With r2SCAN+rVV10 and HSE06, we obtain for CuAsF5 (C2/c) an electronic permittivity of 2.50, an ionic permittivity of 6.05, a refractive index of 1.58, a birefringence of 0.178, a reflectance below the gap of 0.051 and an electronic polarisability of 7.25 Å³ per formula unit.

With r2SCAN+U and HSE06, we obtain for Ca2MnSbO6 (P-1) an electronic permittivity of 4.17, an ionic permittivity of 11.8, a refractive index of 2.04, a birefringence of 0.100, a reflectance below the gap of 0.117 and an electronic polarisability of 14.4 Å³ per formula unit.

Calculations on a neutral arsenic monovacancy (V(As)) in Sc8SiAs3Te4 (R-3m) (32 atoms per supercell) with r²SCAN yield a density of states within about 0.4 eV of the Fermi level of 0.450 states/eV per atom.

With r2SCAN+U, we obtain for CrV3O7 (P-1) a calculated band gap of 0.48 eV.

Calculations on Zr5RuSb3 (P63/mcm) with r²SCAN yield an electrons per atom (filled shells, Sb 5p) of 3.6 and a band centre from the Fermi level (filled shells, Sb 5p) of -3.78 eV.

Calculations on HfPt7Si2 (I4/mmm) with r²SCAN yield a field gradient's asymmetry (Hf) of 0.00 and a field gradient's asymmetry (Si) of 0.00.

Calculations on CuPd(110) on top of Si-terminated cobalt monosilicide (111) with r2SCAN+rVV10 (remark: this method failed its lab check) yield a work of separation of 3.61 J/m², a work of adhesion (at most twice the metal's surface energy) of 3.61 J/m² and a contact angle of 32 degrees.

With r2SCAN+rVV10, we obtain for GaAsSeS3 (P1) (T/K = 600) a frequency below which heat is carried (50%) of 40 cm-1 and a frequency below which heat is carried (90%) of 96 cm-1.

With linear response in r2SCAN, we obtain for Mo7Tc (P4/mmm) an electron-phonon coupling λ of 0.86.

Calculations on YWN3 (Ama2) with r2SCAN+SOC yield a undoped conductivity over relaxation time (a, 900 K) of 0.00052 ×10¹⁸ per Ω m s, a undoped conductivity over relaxation time (b, 900 K) of 1.5e-05 ×10¹⁸ per Ω m s and a undoped conductivity over relaxation time (c, 900 K) of 0.00022 ×10¹⁸ per Ω m s.

With r²SCAN, we obtain for Co0.55Fe0.31B0.14 metallic glass (remark: a learned potential made the glass) a harmonic heat capacity (500 K) of 0.464 J/(g K) and a harmonic heat capacity (600 K) of 0.471 J/(g K).

With PBEsol+D3, we obtain for Cd6SSeTe4 (P3m1) (remark: doubtful: it includes the strain energy of another functional's geometry) a formation energy of -0.38 eV per atom.

With MACE-MPA-0 (machine-learned potential), we obtain for Mg2Cd3S3Se2 (Imm2) a volume of 26.5 Å³ per atom.

Calculations on Ca2MgIn6 (P-3m1) with r²SCAN yield a mean Bader charge (Ca) of 1.37 e, a mean Bader charge (Mg) of 1.43 e and a mean Bader charge (In) of -0.69 e.

With r²SCAN, we obtain for LaPdPtIn2 (P4/nmm) a nearest neighbours (Pt–In) of 2.62 Å, a nearest neighbours (Pd–In) of 2.65 Å and a nearest neighbours (La–Pt) of 3.48 Å.

Calculations on CaZnSi (Cmcm) with HSE yield a volume of 21.4 Å³ per atom.